Calculated properties

Q: What does DFT-PBEsol give for AlFe3Sn2 [P6/mmm] (remark: other calculations of this phase find no net moment)?
A: The magnetic moment is 4.88 μB/formula unit.

Q: What does r²SCAN+U give for Cr2FeKO8 [C2/m]?
A: The magnetic moment per formula unit is 0.00 μB.

Task: estimate the DFT (r2SCAN) result for Ag2GeRaS4 [I-42m].
Answer: net magnetisation 0.00 μB per formula unit

Q: What does DFT (r2SCAN) give for Mo5N4 [Pmmn]?
A: The net magnetisation is 0.00 μB per formula unit.